Computed values

Ba2 Cu2 Hg1 O4 (No. 12)
functional: DFT-r2SCAN
magnetic moment: 0.00 μB/formula unit

CsPb2F5 (I4/mcm)
functional: DFT-PBE
magnetic moment per formula unit: 0.00 μB

perovskite YTiO3
functional: RPBE
total magnetic moment per formula unit: 1.0 μB

Ca1 Fe2 O5 Sr1 (No. 5)
functional: PBE+U
net moment per formula unit: 0.00 μB

CaMnAsH (P4/nmm)
functional: DFT-PBEsol
remark: other calculations of this phase find no net moment
net magnetic moment: 1.65 μB/formula unit

YbAgO2 (R-3m)
functional: DFT-r2SCAN
total spin moment: 0.00 μB per formula unit

β-bismuth trifluoride
functional: DFT-r2SCAN
net magnetic moment per formula unit: 0.00 μB

stannite Cu2ZnGeSe4 (I-42m)
functional: DFT-HSE06
magnetic moment per formula unit: 0.00 μB

Cr2 Cs1 F10 Rb1 (No. 4)
functional: DFT-r2SCAN
remark: another spin order may be lower
magnetic moment: 4.00 μB per formula unit

Nb1 Ru5 (No. 65)
functional: DFT-r2SCAN
magnetic moment: 0.00 μB/formula unit

Mo1 O6 Y3 (No. 206)
functional: DFT-HSE06
net moment: 0.00 μB per formula unit

As2 Cl7 Cs1 (No. 62)
functional: DFT-r2SCAN
total spin moment per formula unit: 0.00 μB

Cr3 Mg1 Te8 V1 (No. 160)
functional: DFT-PBEsol
remark: another spin order may be lower
net magnetic moment: 9.09 μB per formula unit

K2 Pd1 Se2 (No. 71)
functional: DFT-r2SCAN
total spin moment per formula unit: 0.00 μB

Cs6 In1 Sb3 (No. 11)
functional: r²SCAN+rVV10
magnetic moment: 0.00 μB/formula unit

FeGaGe (Fddd)
functional: DFT (LDA)
total magnetic moment per formula unit: 1.21 μB

Hf1 Mn6 Sn6 (No. 191)
functional: DFT (LDA)
remark: other calculations of this phase find no net moment
magnetic moment: 13.19 μB per formula unit

LiGa5S8 (C2)
functional: r²SCAN+rVV10
total spin moment per formula unit: 0.00 μB

B6 Co12 Ni10 Pt1 (No. 225)
functional: DFT-r2SCAN
total magnetic moment: 22.51 μB/formula unit

Fe6 In1 Sb1 (No. 123)
functional: DFT-HSE06
remark: another spin order may be lower
magnetic moment: 17.44 μB per formula unit

Ir1 Mn1 Rh1 Si1 (No. 216)
functional: r²SCAN+rVV10
net magnetic moment: 5.00 μB per formula unit

molybdenum triboride (MoB3) (No. 166)
functional: DFT-r2SCAN
net magnetic moment: 0.00 μB/formula unit

Ba1 Mg2 Sb2 (No. 164)
functional: DFT-HSE06
magnetic moment: 0.00 μB/formula unit

Bi1 Fe1 La2 O6 (No. 148)
functional: DFT-PBEsol
remark: another spin order may be lower
total magnetic moment: 5.0 μB per formula unit

MoWIn2O8 (P-1)
functional: DFT-HSE06
remark: another spin order may be lower
net moment: 2.00 μB per formula unit

Mg13 Ni4 O18 Tc1 (No. 129)
functional: r²SCAN+U
remark: the magnetic order is undecided
magnetic moment per formula unit: 0.00 μB

orthorhombic copper germanium selenide
functional: DFT-r2SCAN
magnetic moment: 0.00 μB/formula unit

Mn3 P4 Sc2 Ti3 (No. 25)
functional: r²SCAN+rVV10
remark: doubtful; another spin order may be lower
net magnetic moment: 6.64 μB/formula unit

Ca1 Li2 O4 Ti1 (No. 31)
functional: DFT-r2SCAN
total spin moment: 0.00 μB per formula unit

Ti2In (Cmcm)
functional: DFT-r2SCAN
magnetic moment per formula unit: 0.00 μB

potassium hexafluoroosmate(V) (KOsF6) (No. 166)
functional: DFT-HSE06
remark: another spin order may be lower
net moment: 3.00 μB per formula unit

Ba2RuAlO6 (Fm-3m)
functional: rev-vdW-DF2
remark: not the ground state
net magnetic moment per formula unit: 2.88 μB